A two-dimensional (2D) nanosheet of ordered HfSnSe₁.₅S₂.₅ (No. 8) (2-layer slab) was studied in GGA-PBE (remark: doubtful), where its work function Φ equals 6.32 eV. Within r²SCAN, LaPdGa3 (I4mm) is found to have a computed band gap of 0.00 eV. Within r²SCAN+U, scaled to measurement, Mg2SnO4 (P4122) is found to have a Mn²⁺ emission energy (r2SCAN+U) of 2.54 eV. Ta₄NiTe₄ (No. 83) was studied in r²SCAN+rVV10, where its mass density equals 8.25 g/cm³, its E_hull (compound itself excluded from the hull) equals 18 meV/atom, its atomization energy per atom equals 5.73 eV per atom and its DOS(EF) equals 0.68 per eV per atom. NaKGeF₆ (No. 149) was studied in r²SCAN, where its mass density equals 2.89 g/cm³ and its atomization energy per atom equals 4.18 eV per atom. Within r²SCAN+D3(BJ)-ATM, calcite CaCO3 (R-3c) is found to have a static dielectric constant of 8.6. When it is measured, the static permittivity is 8 (calcite, typical rounded value, at MHz to GHz). Within rev-vdW-DF2, Bi2O3 (R-3c) is found to have a mass density of 9.52 g/cm³ and an E_hull (compound itself excluded from the hull) of 29 meV/atom. In experiments on Bi2O3 (α, P21/c), the density is 9.39 g/cm³. TaGa3 (I4/mmm) (on the lattice of TaAl3) was studied in GGA-PBEsol, where its bulk modulus B equals 133 GPa.